First-principles data

compound	space group	theory	result
strontium scandium arsenide (SrSc3As3)	#129	r2SCAN meta-GGA	cell volume 349.9 Å³; number of formula units Z 2
MgRh2	Fd-3m	r2SCAN meta-GGA	conventional cell volume (Z = 8) 379.0 Å³
V3Fe	Pm-3n	DFT (PBEsol)	unit cell volume (8 atoms) 96.52 Å³; volume per atom 12.06 Å³
spinel cadmium indium oxide	-	PET-MAD-S 1.6 (machine-learned potential)	unit cell volume 776.9 Å³; number of formula units Z 8; volume per atom 13.87 Å³